With r2SCAN meta-GGA, we obtain for ZnAl₂SiN₄ [Pc] a bulk modulus B_0 of 212 GPa.
Calculations on Hf₀.₆₁Zr₀.₃₉O₂ glass with r2SCAN meta-GGA (remark: a learned potential made the glass) yield a static relative permittivity ε_r of 20.588.
With r2SCAN+rVV10, we obtain for Cs₂Mg₂Po₃ [C2/m] an electron effective mass along [100] of 0.19 m_0, an electron effective mass along [010] of 0.19 m_0 and an effective electron mass along c* of 0.23 m_0.
With r2SCAN meta-GGA, we obtain for MgFeGaO₄ [P4₁22] a shear modulus G of 94 GPa and a Young's modulus of 241 GPa.
Calculations on TaPt₂S₃Se₃ [Cm] with rev-vdW-DF2 (remark: doubtful: it includes the strain energy of another functional's geometry) yield a formation energy per atom of -0.6 eV per atom.
With r2SCAN meta-GGA, we obtain for Cu₂TlBSe₄ [I4̄] (remark: without LO-TO splitting) a highest-frequency Γ mode without LO–TO splitting of 509 cm-1.
With r2SCAN meta-GGA, we obtain for a self-trapped hole in Bi3InMo2O12 [C2/c] a polaron stabilization energy of 0.35 eV, a height of the level above the top of the valence band of 0.94 eV and a lattice distortion energy of 0.59 eV.
Calculations on Ti_Ta in M-LiTa₃O₈ (site 8f at 0.24 0.09 0.75, in the growth that favours it most) with r2SCAN with HSE06 band edges yield a formation energy in the +3 charge state with the Fermi level at the valence band maximum of -0.89 eV, a formation energy in the +2 charge state with the Fermi level at the valence band maximum of -0.13 eV, a formation energy in the +1 charge state with the Fermi level at the valence band maximum of 0.63 eV, a formation energy in the 0 charge state with the Fermi level at the valence band maximum of 1.94 eV, a formation energy in the -1 charge state with the Fermi level at the valence band maximum of 2.94 eV and a formation energy in the -2 charge state with the Fermi level at the valence band maximum of 7.67 eV.